Computed values

formula; space group; functional; theoretical electronic band gap [eV]
barium ferrate; I41/amd, tetragonal; r²SCAN+U; 1.77
ILaO4; Pc, monoclinic; HSE06 hybrid DFT; 3.17